Computed values

When the v(Ca) defect in Ca₃SbBO₃ in No. 194 (defect at 4f (1/3, 2/3, 0.61), optimal synthesis conditions for its formation) is calculated with r2SCAN with HSE06 band edges (remark: further charges may be stable), the midgap formation energy is 0.77 eV.
When CoF₃ (cobaltic fluoride) in No. 5 is calculated with r2SCAN+U, the bulk elastic modulus is 37 GPa.
We ran phonons alone in r2SCAN, at 300 K on ZnGa₅Ge₂N₈ in No. 111 (spin-orbit: if heavy) and found that its phonon contribution to the electrical resistivity at 300 K is 44.78 μΩ cm and its r2SCAN electron mean free path at 300 K, including any spin-orbit correction is 8.4 nm.
When Sc₃Cu₂Cd in No. 123 is calculated with PET-OMAD-S (machine-learned potential), the cell volume per atom is 18.1 Å³/atom.
When MnPd₇Au₄ in No. 2 is calculated with r2SCAN, the density of states at the Fermi level is 0.48 per eV per atom.
We ran r2SCAN on CaMnRuGe₂ in No. 119 and found that its rigidity modulus is 53.8 GPa, its modulus of elasticity in tension is 136 GPa, its negative ratio of transverse to axial strain is 0.26, its mass density is 6.33 g/cm3, its bulk modulus is 96.0 GPa and its universal anisotropy is 0.21.
When Na2CrVSe4 in P2/m is calculated with r2SCAN, the Cr–Se nearest-neighbor distance is 2.57 angstrom, the V–Se nearest-neighbor distance is 2.59 angstrom and the Na–Se nearest-neighbor distance is 2.94 angstrom.
When Sb (elemental antimony) in No. 64 is calculated with r2SCAN+rVV10, the electron affinity of the monolayer is 3.73 eV, the overall nucleus-to-nucleus thickness of the 2D sheet is 2.78 angstrom, the centre-to-centre layer separation in the crystal is 6.16 angstrom and the shortest interlayer contact distance d_min is 4.00 angstrom.